| Crystal | Symmetry | Method | Result |
|---|---|---|---|
| ILa4Te3 | C2/m | r2SCAN | unit cell volume (Z = 4) 1188 Å³ |
| F3KPb | Pmmn | r2SCAN | volume of the unit cell 204.3 Å³; number of atoms in the cell 10 |
| SrCaMgP2 | Cmc21 | r²SCAN+rVV10 | unit cell volume 491.6 Å³; number of atoms in the cell 20; volume per atom 24.58 Å³ |
| CaZn2 | Imma | PBEsol | cell volume 240.8 Å³; number of formula units Z 4 |
| FeH5K2 | Cm | r2SCAN | unit cell volume 438.7 Å³; number of atoms in the cell 32; volume per atom 13.71 Å³ |
| BaIn2Pd | Cmcm | optPBE-vdW | unit cell volume 465.0 Å³; number of formula units Z 4 |
| LiO2RbZn | I-4m2 | r2SCAN | cell volume V 139.9 Å³; number of atoms in the cell 10 |
| La3NY | Pm-3m | MACE-MPA-0 (machine-learned potential) | conventional cell volume 142.9 Å³; number of atoms in the cell 5 |